Computed values

We ran DFT-r2SCAN on Mg₂Au₄Zn₃ (space group C2/m) and found that its σ_abs/V for a small spherical nanoparticle in water at λ = 400–700 nm is 14 μm²/μm³ and its σ_abs/V for a small spherical nanoparticle in water at λ = 700–1350 nm is 2.1 μm²/μm³.
When Mg₃Pd₂AgIn₃ (space group P6̄2m) is calculated with DFT-r2SCAN, the σ_abs/V for a small spherical nanoparticle in water at λ = 400–700 nm is 16 μm²/μm³ and the σ_abs/V for a small spherical nanoparticle in water at λ = 700–1350 nm is 3.2 μm²/μm³.
We ran DFT-r2SCAN on Ca₂RhPdP₂ (space group Pmc2₁) and found that its σ_abs/V for a small spherical nanoparticle in water at λ = 400–700 nm is 15 μm²/μm³ and its σ_abs/V for a small spherical nanoparticle in water at λ = 700–1350 nm is 2.8 μm²/μm³.
When Ag₈Si (space group I4/mmm) is calculated with DFT-r2SCAN, the σ_abs/V for a small spherical nanoparticle in water at λ = 400–700 nm is 25 μm²/μm³ and the σ_abs/V for a small spherical nanoparticle in water at λ = 700–1350 nm is 1.9 μm²/μm³.